{"compound": "CaAlSiN3", "space_group": "Cc", "method": "r2SCAN", "mass density [g cm⁻³]": 3.30, "crystal binding energy relative to isolated atoms [eV/atom]": 5.47, "experiment": "CaAlSiN3 (Cmc21): density 3.26 g/cm³ (Eu2+-activated phosphor)"}
{"compound": "elpasolite Cs2NaBiCl6", "method": "PET-OMat-S+D3(BJ) (machine-learned potential)", "E_f [eV/atom]": -1.90}